Calculated properties

crystal  space group  functional  remark  result
tetragonal W₂ReGa  P4/nmm, tetragonal  DFT (r2SCAN)  -  net moment per formula unit 0.00 μB
tetragonal PdNi₂Ga  P4/mmm, tetragonal  DFT (LDA)  -  total spin moment 0.55 μB per formula unit
monoclinic BiAuHfTe₄  C2/m, monoclinic  r2SCAN+rVV10  -  total magnetic moment 0.00 μB per formula unit
trigonal Zr₄PSBr₄  P3̄m1, trigonal  vdW-DF3-opt2  -  net magnetic moment 0.00 μB/formula unit
Fe2ZrGa  Fm-3m  DFT (r2SCAN)  the magnetic order is undecided  total spin moment 4.71 μB per formula unit
rhombohedral Mg₂P₂Se₆  R3̄, rhombohedral  HSE06+D3  -  magnetic moment 0.00 μB/formula unit
In2SnS4  Pnma  r2SCAN+rVV10  -  total magnetic moment 0.00 μB/formula unit
Cu15O12(AsO4)2  P1  DFT (r2SCAN)  -  total magnetic moment 0.00 μB/formula unit
orthorhombic NpPt  Cmcm, orthorhombic  DFT (PBEsol)  other calculations of this phase find no net moment  total spin moment 3.90 μB per formula unit
orthorhombic WMn₂AlB₄  Pmmm, orthorhombic  HSE12s  another spin order may be lower  M_tot 7.90 μB per formula unit
perovskite NdScO₃  -  r2SCAN-L  other calculations of this phase find no net moment  magnetic moment per formula unit 3.0 μB
monoclinic Pt₂MoS₆  C2/m, monoclinic  DFT (LDA)  another spin order may be lower  total spin moment 1.40 μB/formula unit